{"formula": "SiC", "sg": "Amm2", "xc": "LDA", "lowest zone-center optical phonon frequency (negative if imaginary) [1/cm]": 113.6}
{"formula": "Li₄SrP₂", "sg": "R3̄m, rhombohedral", "case": "Mg_Li, 6c site (0, 0, 0.14), most favorable growth conditions for this defect", "xc": "r2SCAN with HSE06 band edges", "energy of formation for net charge +1 with the electron chemical potential at the VBM [eV]": -1.01, "energy of formation for net charge 0 with the electron chemical potential at the VBM [eV]": 0.61}
{"formula": "RbCrS₂", "sg": "R3m, rhombohedral", "case": "under biaxial strain of +1% in the (101̄0) plane", "xc": "revTPSS", "largest on-site spin moment [μB]": 3.005}
{"formula": "NaCu₂LaP₂", "sg": "P3̄m1, trigonal", "xc": "r2SCAN", "atomic volume [Å^3/atom]": 19}
{"formula": "CrNiRh₂", "sg": "Pmmm, orthorhombic", "xc": "r2SCAN", "Bader partial charge averaged over Cr sites [e]": 0.91, "Bader partial charge averaged over Ni sites [e]": 0.10, "Bader partial charge averaged over Rh sites [e]": -0.50}
{"formula": "Ba₂NpO₂(PO₄)₂", "sg": "C2/m, monoclinic", "xc": "r2SCAN", "atomic volume [Å^3/atom]": 16}
{"formula": "UPtGe", "sg": "Imm2, orthorhombic", "xc": "r2SCAN", "ΔH_f [eV per atom]": -0.9}
{"formula": "Sr₂In₂Bi₂P", "sg": "C2/m, monoclinic", "xc": "r2SCAN+rVV10", "Fermi-level density of states [per eV per atom]": 0.27}
{"formula": "Pd₇GaTe₂", "sg": "I4/mmm, tetragonal", "xc": "r2SCAN", "real permittivity ε′ at 633 nm": -12, "imaginary permittivity ε″ at 633 nm": 21}
{"formula": "SrAlB₂O₆", "sg": "R3̄, rhombohedral", "case": "at the lattice parameters of SrInB₂O₆", "xc": "HSE06", "computed band gap [eV]": 0.0}
{"formula": "YZn₃N₃", "sg": "P6₃/mmc, hexagonal", "xc": "r2SCAN + SOC", "remark": "The undoped crystal's own electrons and holes change the coefficient by 10 μV/K or more up to 10¹⁸ per cm³ at 900 K, and the second set's often at heavier doping and lower temperature too. Those values hang on the gap, and on giving electrons and holes the same relaxation time. r2SCAN usually makes a gap too narrow. HSE06 gives these bands a gap of 1.84 eV", "undoped thermopower S at 600 K with relaxation time inversely proportional to the DOS [μV K⁻¹]": -777, "undoped thermopower S at 900 K with relaxation time inversely proportional to the DOS [μV K⁻¹]": -518}
{"formula": "SrPu(PO4)2", "sg": "C2/m", "xc": "r2SCAN+U", "computed smallest direct band-gap energy E_g,dir [eV]": 1.78, "computed electronic band gap E_g with SOC included [eV]": 1.93}